DFT results

Q: What does r²SCAN+D4 give for HgTe (mercuric telluride) (Pnma, No. 62)?
A: The volume of the conventional unit cell (Z = 4) is 267.9 Å³ and the volume per atom is 33.49 Å³.

Q: What does DFT (r2SCAN) give for Sn₃Au₂Mn (P-4m2, No. 115)?
A: The volume of the conventional unit cell is 139.9 Å³ and the number of formula units Z is 1.

Task: estimate the DFT (r2SCAN) result for Zn₃GaTi₂ (R-3m, No. 166).
Answer: volume of the conventional unit cell (hexagonal axes, 18 atoms) 268.1 Å³

Q: What does r²SCAN+rVV10 give for Ru₂Zr₂Ca (I4/mmm, No. 139)?
A: The volume of the conventional unit cell is 218.1 Å³, the number of atoms in the cell is 10 and the volume per atom is 21.81 Å³.

Q: What does DFT (PBEsol) give for NbAs (niobium arsenide) (I4₁md, No. 109)?
A: The volume of the conventional unit cell is 137.6 Å³ and the number of atoms in the cell is 8.

Q: What does hybrid DFT (HSE06) give for chalcopyrite ZnGeSb₂?
A: The volume of the conventional unit cell (Z = 4) is 457.9 Å³ and the volume per atom is 28.62 Å³.

Q: What does DFT (PBEsol) give for TaPt2Al (P4/mmm)?
A: The volume of the conventional unit cell (Z = 1) is 60.23 Å³ and the volume per atom is 15.06 Å³.

Task: estimate the rev-vdW-DF2 result for Cr₂OSeI₂ (Pmm2, No. 25).
Answer: volume of the conventional unit cell 142.4 Å³ and number of atoms in the cell 6

Task: estimate the DFT (r2SCAN) result for Hg₃Cd₅S₈ (P3m1, No. 156).
Answer: volume of the conventional unit cell 410.3 Å³ and number of formula units Z 1

Q: What does DFT (r2SCAN) give for SnCdLi₂S₄ (I-42m, No. 121)?
A: The volume of the conventional unit cell (16 atoms) is 363.0 Å³ and the volume per atom is 22.69 Å³.

Q: What does DFT (PBEsol) give for Cu₄CdMgSi₂Se₈ (Pm, No. 6)?
A: The volume of the conventional unit cell (16 atoms) is 349.1 Å³.

Q: What does DFT (r2SCAN) give for cubic CsClO4 (F-43m)?
A: The volume of the conventional unit cell (Z = 4) is 492.0 Å³.

Task: estimate the DFT (r2SCAN) result for CdIn2GeN4 (I-4).
Answer: volume of the conventional unit cell (16 atoms) 229.1 Å³

Task: estimate the WC result for Zn₂SO (P-4m2, No. 115).
Answer: volume of the conventional unit cell (Z = 1) 60.50 Å³ and volume per atom 15.12 Å³

Q: What does DFT (r2SCAN) give for La₂B₈O₁₅ (P2/c, No. 13)?
A: The volume of the conventional unit cell (50 atoms) is 434.5 Å³.

Q: What does DFT (r2SCAN) give for TaWMo2 (P2/m)?
A: The volume of the conventional unit cell (4 atoms) is 64.77 Å³.

Q: What does PET-OMat-S (machine-learned potential) give for NiPtTi (Imm2, No. 44)?
A: The volume of the conventional unit cell (Z = 2) is 83.90 Å³ and the volume per atom is 13.98 Å³.

Task: estimate the DFT (r2SCAN) result for InK₄Br₄Cl (I4/m, No. 87).
Answer: volume of the conventional unit cell 704.8 Å³ and number of atoms in the cell 20

Q: What does MACE-MPA-0 (machine-learned potential) give for Mg2Ta2Ti (I4/mmm)?
A: The volume of the conventional unit cell (10 atoms) is 188.9 Å³.

Q: What does r²SCAN+rVV10 give for CsLaCdTe3 (Cmcm)?
A: The volume of the conventional unit cell is 947.0 Å³ and the number of atoms in the cell is 24.

Task: estimate the SOGGA result for TiW₂Ta (Imm2, No. 44).
Answer: volume of the conventional unit cell 128.6 Å³ and number of formula units Z 2

Q: What does DFT (r2SCAN) give for PbZn2SnS4 (Pmmm)?
A: The volume of the conventional unit cell is 168.1 Å³ and the number of atoms in the cell is 8.

Q: What does DFT (PBE) give for MoCoSi (F-43m)?
A: The volume of the conventional unit cell is 170.7 Å³, the number of formula units Z is 4 and the volume per atom is 14.23 Å³.

Task: estimate the DFT (r2SCAN) result for phenacite-type germanium(IV) nitride.
Answer: volume of the conventional unit cell 172.6 Å³, number of formula units Z 2 and volume per atom 12.33 Å³

Task: estimate the DFT (PBEsol) result for MgScGa6 (P4/mmm).
Answer: volume of the conventional unit cell 136.5 Å³ and number of atoms in the cell 8

Q: What does DFT (PBEsol) give for HfTaSi (Pnma)?
A: The volume of the conventional unit cell (Z = 4) is 206.5 Å³.

Task: estimate the DFT (PBEsol) result for HgAg₂SiSe₃Te (Cm, No. 8).
Answer: volume of the conventional unit cell (16 atoms) 422.0 Å³

Q: What does DFT (r2SCAN) give for BaB₆ (barium hexaboride) (Pm-3m, No. 221)?
A: The volume of the conventional unit cell is 78.19 Å³ and the number of formula units Z is 1.

Task: estimate the hybrid DFT (HSE06) result for Co₂V₃Zr (Fmm2, No. 42).
Answer: volume of the conventional unit cell (24 atoms) 327.6 Å³

Task: estimate the PBE+D3(BJ) result for Janus SnSSe.
Answer: volume of the conventional unit cell 72.07 Å³ and number of atoms in the cell 3

Q: What does DFT (LDA) give for molybdenum(VI) oxide-II (P2₁/m, No. 11)?
A: The volume of the conventional unit cell is 94.75 Å³ and the number of atoms in the cell is 8.

Q: What does DFT (PBEsol) give for PtHfSi (F-43m, No. 216)?
A: The volume of the conventional unit cell is 221.4 Å³, the number of atoms in the cell is 12 and the volume per atom is 18.45 Å³.